* B2 O6 S1 (Ibam, orthorhombic): r2SCAN max. phonon frequency 1470 cm^-1, highest zone-center longitudinal optical phonon frequency 1470 cm^-1, phonon band center 638 cm^-1, Debye characteristic temperature from the first moment of the phonon spectrum 1224 K, largest gap in the phonon spectrum 81 cm^-1, vibrational zero-point energy 118.6 meV/atom
* Sb2 Se1 (P-3m1, trigonal): r2SCAN+rVV10 (remark: may be too low, without LO-TO splitting) max. phonon frequency 190 cm^-1
* LaCoN3 (P-1): r2SCAN max. phonon frequency 1827 cm^-1, highest zone-center longitudinal optical phonon frequency 1827 cm^-1, phonon band center 404 cm^-1, Debye characteristic temperature from the first moment of the phonon spectrum 775 K, largest gap in the phonon spectrum 1033 cm^-1, vibrational zero-point energy 75.1 meV/atom
* Mg4 Rb1 Sb3 (P4/mmm, tetragonal): r2SCAN+rVV10 max. phonon frequency 328 cm^-1, phonon band center 149 cm^-1, Debye characteristic temperature from the first moment of the phonon spectrum 286 K, largest gap in the phonon spectrum 14 cm^-1, vibrational zero-point energy 27.8 meV/atom, cv at 298 K 0.345 J/g·K
* Si4 Y5 (P21/c, monoclinic): r2SCAN max. phonon frequency 369 cm^-1, phonon band center 181 cm^-1, Debye characteristic temperature from the first moment of the phonon spectrum 347 K, largest gap in the phonon spectrum 55 cm^-1, vibrational zero-point energy 33.7 meV/atom, cv at 298 K 0.375 J/g·K
* As1 Cu1 O6 Rh1 (P-31c, trigonal): r2SCAN (remark: may be too low, without LO-TO splitting) max. phonon frequency 674 cm^-1
* K3NpO4(OH)2·2H2O (P21/c): r2SCAN max. phonon frequency 3560 cm^-1, phonon band center 753 cm^-1, Debye characteristic temperature from the first moment of the phonon spectrum 1444 K, largest gap in the phonon spectrum 1244 cm^-1, vibrational zero-point energy 140.0 meV/atom, cv at 298 K 0.580 J/g·K
* Al1 Fe1 O5 P1 (P21/c, monoclinic): r2SCAN+U max. phonon frequency 1217 cm^-1, highest zone-center longitudinal optical phonon frequency 1215 cm^-1, phonon band center 492 cm^-1, Debye characteristic temperature from the first moment of the phonon spectrum 945 K, largest gap in the phonon spectrum 93 cm^-1, vibrational zero-point energy 91.6 meV/atom
* Co1 Ge1 In2 O6 (R3, rhombohedral): r2SCAN+U max. phonon frequency 672 cm^-1, highest zone-center longitudinal optical phonon frequency 666 cm^-1, phonon band center 355 cm^-1, Debye characteristic temperature from the first moment of the phonon spectrum 682 K, largest gap in the phonon spectrum 9 cm^-1, vibrational zero-point energy 66.1 meV/atom
* Ga1 H1 Rb1 Sb1 (P3m1, trigonal): r2SCAN+rVV10 max. phonon frequency 1679 cm^-1, highest zone-center longitudinal optical phonon frequency 1677 cm^-1, phonon band center 343 cm^-1, Debye characteristic temperature from the first moment of the phonon spectrum 657 K, largest gap in the phonon spectrum 821 cm^-1, vibrational zero-point energy 63.7 meV/atom
* Dy3 In1 N1 (Pm-3m, cubic): r2SCAN max. phonon frequency 461 cm^-1, phonon band center 167 cm^-1, Debye characteristic temperature from the first moment of the phonon spectrum 321 K, largest gap in the phonon spectrum 172 cm^-1, vibrational zero-point energy 31.1 meV/atom, cv at 298 K 0.188 J/g·K
* Ca2CrSbO6 (P21/m): r2SCAN+U max. phonon frequency 766 cm^-1, phonon band center 360 cm^-1, Debye characteristic temperature from the first moment of the phonon spectrum 691 K, largest gap in the phonon spectrum 30 cm^-1, vibrational zero-point energy 67.0 meV/atom, cv at 298 K 0.547 J/g·K